Simulation summary

Crystal	Space group	System	lab value	Functional	Remark	Result
Ti2ZnO	Cmcm	-	-	r2SCAN	-	formation energy -1.47 eV/atom
γ-TiAl	P4/mmm	-	-	r2SCAN	-	mean phonon frequency (Ti) 217 cm-1; mean phonon frequency (Al) 274 cm-1
AgOCN	P21/m	-	-	r2SCAN+rVV10	-	bulk modulus 25 GPa
CaY2SnO6	R3	-	-	PBEsol	-	lowest optical phonon at the zone centre (negative if imaginary) 148.0 cm⁻¹; mean electronic relative permittivity 4.112; long-wavelength refractive index (mean over directions) 2.028; birefringence (extraordinary less ordinary index) -0.058
TiW4	I4/m	-	-	PBEsol+DMFT	-	largest lasting moment of a d shell in the paramagnet 0.059 μB; largest instantaneous moment of a d shell 1.589 μB; mass enhancement of the quasiparticles 1.039
Ca2MgS3	P-3m1	at 300 K	-	r2SCAN	-	median free path (heat carriers) 16 nm; median speed (heat carriers) 3.2 km/s; median lifetime (heat carriers) 4.6 ps
Rb2KFeOF5	I4mm	-	-	r2SCAN+U	-	electron density of states mass 1.7 m_e; effective density of conduction states at 300 K 5.7e+19 per cm³; distance to the conduction bottom of the other spin 1.37 eV; hole mass 10 m_e; hole density of states mass 14 m_e; effective density of valence states at 300 K 1.3e+21 per cm³
Zn2GeSe4	I-4	-	-	r2SCAN	signs depend on the cell's orientation	electrons' part of the Pockels coefficient (r63) -4.02 pm/V; electrons' part of the Pockels coefficient (r41) -3.97 pm/V; electrons' part of the Pockels coefficient (r51) 0.71 pm/V; electrons' part of the Pockels coefficient (r13) 0.72 pm/V
Na2CaP2O7	P-1	(001) surface, outermost layer NaO, subsurface O, from the bulk band edges	-	r2SCAN	-	surface electron affinity 1.04 eV
BaGeO3	R-3	+1% biaxial strain in the (11-20) plane, other dimensions held	unstrained BaGeO3 (hexagonal): refractive index 1.726 (at 589 nm, greatest principal value)	r2SCAN	-	lowest optical phonon at the zone centre (negative if imaginary) 86.57 cm⁻¹; mean electronic relative permittivity 3.845; long-wavelength refractive index (mean over directions) 1.961
Hf3NiCu2Al3	P-62m	-	-	r2SCAN	-	quadrupole coupling size (Ni) 13.2 MHz; highest NQR line (Ni) 6.59 MHz; field gradient Vzz (Cu) -4.12 ×10²¹ V/m²; field gradient's asymmetry (Cu) 0.00; quadrupole coupling size (Cu) 21.9 MHz; highest NQR line (Cu) 11.0 MHz
Ba3SrNb2O9	P-3m1	-	-	PBEsol	-	highest zone-centre vibration of the computed cell 819.6 cm⁻¹
CsCaAt3	P63/mmc	Ba substituting for Cs, 1 in 6	-	SCAN+rVV10	doubtful: it includes the strain energy of another functional's geometry	substitution energy 1.65 eV
SrCu2Ga2	P4/nmm	-	-	MACE-MPA-0 (machine-learned potential)	-	volume 19.4 Å³/atom
Ta2FeCoPd4	Cmmm	-	-	LDA	-	density of states within about 0.2 eV of the Fermi level 0.860 states/eV per atom; spin polarisation near the Fermi level -56.72 %; largest spin moment on one atom 2.052 μB
Mn5Ge2	C2/c	-	-	r2SCAN	-	density 6.742 g/cm³; mean distance to the nearest neighbour 2.574 Å; lattice constant a 12.49 Å; lattice constant b 4.796 Å; lattice constant c 6.936 Å; β of the conventional cell 95.24 °